First-principles data

Task: estimate the DFT-r2SCAN result for LuV2Al20 (space group Fd-3m, no. 227).
Answer: ΔHf -0.20 eV atom⁻¹